Crystal & Symmetry & Method & Remark & Direct absorption edge (α = 1 μm⁻¹) [eV] & Calculated absorption onset energy minus bandgap [eV] & Direct absorption edge (α = 10 μm⁻¹) [eV] & 589 nm absorption coefficient due to k-conserving transitions [per μm] & Ideal solar cell efficiency for a 0.5 μm thick absorber with direct absorption only [%] \\
\hline
CsAs$_{4}$O$_{6}$Br & P6/mmm, no. 191 & r2SCAN+rVV10 shifted to the HSE06 gap & - & 4.60 & 0.31 & 4.66 & 0.00 & 0.0 \\
C$_{7}$H$_{5}$CuN$_{5}$O$_{3}$ & P$\bar{1}$, no. 2 & r2SCAN+rVV10 shifted to the HSE06 gap & - & 4.24 & 0.22 & 4.99 & 0.00 & 0.0 \\
K$_{2}$Hf(BO$_{3}$)$_{2}$ & R$\bar{3}$m, no. 166 & r2SCAN shifted to the HSE06 gap & - & 7.01 & 1.17 & 7.22 & 0.00 & 0.0 \\
FeThCl$_{6}$ & C2/c, no. 15 & r2SCAN+U+rVV10 shifted to the HSE06 gap & - & 4.61 & 0.84 & 5.35 & 0.00 & 0.0 \\
C3H9AlCl2OSi & P21/c & r2SCAN+rVV10 shifted to the HSE06 gap & - & 7.21 & 0.28 & 8.19 & 0.00 & 0.0 \\
NaPuWO$_{4}$(SO$_{4}$) & I$\bar{4}$, no. 82 & r2SCAN shifted to the HSE06 gap & - & 3.28 & 0.13 & 5.69 & 0.00 & 1.5 \\
Sr$_{3}$InRhO$_{6}$ & R$\bar{3}$c, no. 167 & r2SCAN shifted to the HSE06 gap & - & 3.96 & 0.64 & 4.28 & 0.00 & 0.1 \\
KCd(OCN)$_{3}$ & Pnma, no. 62 & r2SCAN shifted to the HSE06 gap & - & 6.07 & 0.34 & 6.53 & 0.00 & 0.0 \\
La$_{3}$AgSiS$_{7}$ & P6$_{3}$, no. 173 & r2SCAN shifted to the HSE06 gap & - & 3.28 & 0.48 & 3.70 & 0.00 & 2.9 \\
Li$_{2}$DyNpO$_{6}$ & R$\bar{3}$, no. 148 & r2SCAN shifted to the HSE06 gap & 4f levels left out & 3.16 & 0.03 & 4.14 & 0.00 & 2.6 \\
Pu2H2IBr3 & P3m1 & r2SCAN+rVV10 shifted to the HSE06 gap & - & 3.01 & 0.31 & 3.20 & 0.00 & 3.9 \\
Zr$_{2}$ON$_{2}$ & P1, no. 1 & r2SCAN shifted to the HSE06 gap & - & 3.41 & 0.65 & 3.82 & 0.00 & 2.6 \\
MgAl$_{2}$Si$_{6}$O$_{16}$ & P1, no. 1 & r2SCAN shifted to the HSE06 gap & - & 7.37 & 1.00 & 8.65 & 0.00 & 0.0 \\
LiTiO(AsO$_{4}$) & Pnma, no. 62 & r2SCAN shifted to the HSE06 gap & - & 5.44 & 0.23 & 6.03 & 0.00 & 0.0 \\
cristobalite SiO$_{2}$ & P4$_{1}$2$_{1}$2, no. 92 & r2SCAN shifted to the HSE06 gap & - & 9.15 & 1.64 & 9.55 & 0.00 & 0.0 \\
Rb$_{2}$HPO$_{3}$ & Pnma, no. 62 & r2SCAN shifted to the HSE06 gap & - & 7.07 & 0.34 & 7.68 & 0.00 & 0.0 \\
SrYAgBr$_{6}$ & P$\bar{3}$1c, no. 163 & r2SCAN+rVV10 shifted to the HSE06 gap & - & 4.79 & 0.11 & 4.95 & 0.00 & 0.0 \\
Ba$_{2}$CePuO$_{6}$ & P2$_{1}$/c, no. 14 & r2SCAN shifted to the HSE06 gap & - & 3.27 & 0.27 & 3.48 & 0.00 & 2.4 \\
Na2UTe2O10 & C2/m & r2SCAN shifted to the HSE06 gap & - & 4.07 & 0.13 & 4.83 & 0.00 & 0.0 \\
C$_{2}$H$_{8}$AgClN$_{2}$O$_{4}$ & P2$_{1}$/c, no. 14 & r2SCAN+rVV10 shifted to the HSE06 gap & - & 5.25 & 0.11 & 5.55 & 0.00 & 0.0 \\
La$_{2}$I$_{3}$Cl$_{3}$ & P$\bar{6}$, no. 174 & r2SCAN shifted to the HSE06 gap+SOC & - & 3.64 & 0.06 & 4.02 & 0.00 & 0.8 \\
HgTiTeO6 & P-31c & r2SCAN shifted to the HSE06 gap & - & 3.83 & 0.87 & 4.42 & 0.00 & 0.2 \\
MgBr2·2H2O & C2/m & r2SCAN+rVV10 shifted to the HSE06 gap & - & 5.90 & 0.08 & 6.71 & 0.00 & 0.0 \\
SrBi$_{3}$Fe$_{3}$TiO$_{12}$ & R3, no. 146 & r2SCAN+U shifted to the HSE06 gap & - & 3.58 & 0.08 & 3.77 & 0.00 & 0.9 \\